{"formula": "GdTaRu2", "sg": "Fm-3m", "xc": "r²SCAN", "unit cell volume (16 atoms) [Å³]": 279.4}
{"formula": "Sc3Pt4Al7", "sg": "C2/m", "xc": "r²SCAN", "unit-cell volume (Z = 2) [Å³]": 475.4, "volume per atom [Å³]": 16.98}
{"formula": "Rb2MgCl2Br2", "sg": "I4/mmm", "xc": "LDA", "cell volume [Å³]": 404.4, "number of formula units Z": 2}
{"formula": "HfWO5", "sg": "Pm", "xc": "GGA-PBEsol", "unit cell volume [Å³]": 95.25, "number of formula units Z": 1, "volume per atom [Å³]": 13.61}
{"formula": "ZnCdSn2O6", "sg": "Cm", "xc": "PBE+D3", "unit cell volume [Å³]": 270.7, "number of formula units Z": 2, "volume per atom [Å³]": 13.54}
{"formula": "Ca3Ag8In", "sg": "R3m", "xc": "r²SCAN", "cell volume V (hexagonal axes) [Å³]": 765.4, "number of atoms in the cell": 36}
{"formula": "ScRh3Co3P4", "sg": "Pm", "xc": "PET-OMat-S (machine-learned potential)", "cell volume V [Å³]": 141.2, "number of formula units Z": 1, "volume per atom [Å³]": 12.84}
{"formula": "LaSeF", "sg": "R-3m", "xc": "r²SCAN", "volume of the conventional unit cell (hexagonal axes, 18 atoms) [Å³]": 454.8}
{"formula": "Hg3Pb2Se5", "sg": "R3m", "xc": "r²SCAN", "cell volume V (hexagonal axes) [Å³]": 994.0, "number of atoms in the cell": 30, "volume per atom [Å³]": 33.13}
{"formula": "La6CoRhC8", "sg": "P-1", "xc": "GGA-PBEsol", "volume of the conventional unit cell [Å³]": 269.0, "number of formula units Z": 1, "volume per atom [Å³]": 16.81}
{"formula": "ScAu4", "sg": "C2/m", "xc": "GGA-PBEsol", "unit-cell volume [Å³]": 172.2, "number of formula units Z": 2, "volume per atom [Å³]": 17.22}
{"formula": "Mo4IrRh3", "sg": "I4/mmm", "xc": "r²SCAN", "unit cell volume [Å³]": 232.9, "number of atoms in the cell": 16}
{"formula": "WNi4", "sg": "I4/m", "xc": "GGA-PBEsol", "unit cell volume (10 atoms) [Å³]": 112.7}
{"formula": "SmNiSi3", "sg": "I4mm", "xc": "r²SCAN", "unit cell volume (10 atoms) [Å³]": 160.9, "volume per atom [Å³]": 16.09}
{"formula": "SrZnSn2O6", "sg": "P-31m", "xc": "HSE", "unit cell volume [Å³]": 147.3, "number of atoms in the cell": 10, "volume per atom [Å³]": 14.73}
{"formula": "Pb3SnTi2O9", "sg": "Pm", "xc": "GGA-PBEsol", "volume of the conventional unit cell [Å³]": 193.4, "number of formula units Z": 1}